Computed values

| Formula | Space group | Method | Band gap Eg neglecting spin-orbit coupling (r2SCAN) [eV] |
|---|---|---|---|
| Ga₂Al₂GeO₈ | C2/m, monoclinic | r²SCAN | 3.79 |